Simulation summary

1. InGa3AlAs2Sb3 (space group Cm): r2SCAN calculated bandgap energy 0.50 eV
2. Cr1 Ge1 Li1 Te3 (space group P21/m): r2SCAN+rVV10 shifted to the HSE06 gap refractive index in the long-wavelength limit 3.75, clamped-ion dielectric permittivity ε(∞) 14.1, refractive index n (λ = 589 nm) 4.22, long-wavelength birefringence 0.748, optical birefringence at 589 nm 0.780, threshold energy for direct absorption of 1 per micrometer 1.17 eV
3. La1 Ni4 Zn8 (space group I4/mmm): r2SCAN ρ_calc 8.04 g/cm^3, energy relative to competing phases 42 meV atom⁻¹, energy of cohesion 2.91 eV per atom, DOS at the Fermi level 0.61 per eV per atom
4. O6 Ti1 Y2 Zn1 (space group R-3): r2SCAN+D3(BJ)-ATM hole effective mass (harmonic mean over directions) 1.042 m_0
5. tetragonal ZrO2, iron incorporated on the zirconium sublattice: r2SCAN with HSE06 band edges (remark: further charges may be stable) ZPL for capture of a valence-band hole (initial charge state -2) 3.83 eV, relaxation energy for hole capture in charge state -2 0.88 eV, average phonon energy ⟨ħω⟩ for hole trapping at a defect of charge -2 62 meV, S (Huang–Rhys, lower bound) for h⁺ capture at q = -2 14.3, classical energy barrier for hole capture by multiphonon emission at charge -2 2.45 eV, PL band maximum ħω_max for radiative capture of a VBM hole in charge state -2 2.95 eV
6. Al4 Co1 Eu2 Ge2 (space group I4/mmm): r2SCAN density of states at the Fermi energy 0.54 per eV per atom
7. Cu1 F4 K2 (space group Cmce): r2SCAN C44 29.2 GPa, C55 15.3 GPa, C66 15.3 GPa
8. Al1 C2 Hf4 Zn1 (space group P-6m2): r2SCAN average volume per atom 16.4 Å³ per atom
9. Ba2Zn4SnGe3 (space group P-4m2): r2SCAN shear modulus of elasticity 35.3 GPa, Young's modulus 88.2 GPa, Poisson's ratio 0.25, ρ_calc 6.44 g/cm^3, bulk modulus −V(∂P/∂V) 58.5 GPa, A_U 0.15
10. Bi2 Sr2 Te5 (space group P-3m1), calculated at 300 K: r2SCAN+rVV10 intragrain lattice thermal conductivity along a for a grain size of 100 nm 1.7 W/mK, intragrain lattice thermal conductivity along b for a grain size of 100 nm 1.7 W/mK, κ_L along c in a single 100 nm grain 0.53 W/mK
11. Ge1 Rh1 Zr1 (space group P-62m): r2SCAN formation energy from the elements -0.92 eV per atom
12. F4 Fe1 Mg1 (space group P-1): r2SCAN+U d ln μ/d ln V of the magnetic moment μ 0.03, bulk modulus −V(∂P/∂V) 57.3 GPa